Compound; System; Method; Charge-state transition level (+/0) referenced to the VBM [eV]; Charge-state transition level (+/0) under the CBM [eV]
rocksalt rubidium hydride; Ca-on-Rb substitution (Ca_Rb); HSE06 hybrid DFT; 3.77; 0.13